{"formula": "SnMo2Se5", "sg": "P1", "xc": "r2SCAN+rVV10", "unit cell volume [Å³]": 1092, "number of formula units Z": 6}
{"formula": "BaCuO2", "sg": "P63/mmc", "xc": "r2SCAN+U", "unit cell volume [Å³]": 175.9, "number of atoms in the cell": 8}
{"formula": "KScHf2O6", "sg": "Amm2", "xc": "DFT (PBEsol)", "unit cell volume (Z = 2) [Å³]": 270.8}
{"formula": "Co5NiIr6", "sg": "Immm", "xc": "r2SCAN meta-GGA", "unit cell volume [Å³]": 303.4, "number of atoms in the cell": 24, "volume per atom [Å³]": 12.64}
{"formula": "AgPtInO4", "sg": "Imma", "xc": "r2SCAN meta-GGA", "unit cell volume (28 atoms) [Å³]": 377.7}
{"formula": "ordered W0.25Mo0.75Se2", "sg": "P-6m2", "xc": "HSE06+D3", "unit cell volume [Å³]": 226.2, "number of atoms in the cell": 12}
{"formula": "TaCo4Au", "sg": "F-43m", "xc": "EAM (force field)", "unit cell volume (24 atoms) [Å³]": 314.8, "volume per atom [Å³]": 13.12}
{"formula": "NaLaZr2O6", "sg": "P4/mmm", "xc": "WC", "unit cell volume [Å³]": 137.9, "number of atoms in the cell": 10}
{"formula": "BaGd2Th2O8", "sg": "R-3m", "xc": "r2SCAN meta-GGA", "unit cell volume (hexagonal axes) [Å³]": 604.5, "number of atoms in the cell": 39}
{"formula": "Ba2ZrTiO6", "sg": "Fm-3m", "xc": "BLYP", "unit cell volume [Å³]": 578.6, "number of formula units Z": 4}
{"formula": "Sr2CaAsBr3", "sg": "P4/mmm", "xc": "DFT (PBEsol)", "unit cell volume [Å³]": 225.0, "number of atoms in the cell": 7}
{"formula": "europium orthovanadate", "sg": "I4_1/amd", "xc": "BEEF-vdW", "unit cell volume [Å³]": 356.2, "number of formula units Z": 4}